DFT results

Calculations on holes in WMg$_2$CaN$_4$ (Pmn2$_1$) with r²SCAN with spin–orbit coupling yield a thermoelectric power (TEP) at room temperature with doping of 1e+18 per cubic centimetre of 749 uV/K, a thermoelectric power (TEP) at room temperature with doping of 1e+19 per cubic centimetre of 552 uV/K, a thermoelectric power (TEP) at room temperature with doping of 1e+20 per cubic centimetre of 358 uV/K and a thermoelectric power (TEP) at room temperature with doping of 1e+21 per cubic centimetre of 186 uV/K.

Calculations on orthorhombic Co$_2$Si(100) on c-BN(100) with r²SCAN+rVV10 with HSE06 band edges (remark: this method failed a lab check: a barrier's change between two metals on one substrate) yield an E$_c$ − E$_F$ at the interface of 4.25 eV and an E$_F$ − E$_v$ at the interface of 1.54 eV.

Calculations on K3GdAs2S8 (C2/c) with r²SCAN+rVV10 yield a compression modulus of 19 GPa.

With DFT-r2SCAN, we obtain for Cu$_2$AgSiS$_4$ (I$\bar{4}$2m) a V$_{zz}$(Si) of -0.42 ×10²¹ V/m², an asymmetry parameter of the electric field gradient at Si of 0.00, a V$_{zz}$(S) of 8.54 ×10²¹ V/m², an asymmetry parameter of the electric field gradient at S of 0.04, a S quadrupolar coupling magnitude of 14.3 MHz and a S NQR frequency ν$_{NQR}$ (highest line) of 7.16 MHz.

With r²SCAN shifted to the HSE06 gap, we obtain for Rb$_2$Rh(NO$_3$)$_5$·H$_2$O (P$\bar{1}$) a direct-transition absorption onset at α = 1 × 10⁴ cm⁻¹ of 5.14 eV, a theoretical absorption edge offset above E$_g$ of 0.50 eV, a direct-transition absorption onset at α = 10 × 10⁴ cm⁻¹ of 5.22 eV, a linear absorption coefficient (direct transitions, 589 nm) of 0.00 per μm and a theoretical maximum power conversion efficiency of a 0.5 μm thick solar cell from direct absorption of 0.0 %.

With r²SCAN+U, we obtain for SrGaUO5 (C2/c) a number of 5f electrons per uranium atom in filled states of 2.5, a centre of gravity of the occupied U 5f states with respect to the top of the valence band of -1.57 eV, a number of 2p electrons per oxygen atom in filled states of 4.8 and a centre of gravity of the occupied O 2p states with respect to the top of the valence band of -2.92 eV.

Calculations on Sn$_3$TiO$_8$ (P2/c) with r²SCAN+rVV10 yield a mean atomic volume of 11.3 Å^3/atom.

With DFT-r2SCAN, we obtain for Ga$_4$Mg$_3$Ca$_2$ (Cmce) a ρλ figure of merit along the worst transport axis of 34.3 ×10⁻¹⁶ Ω m².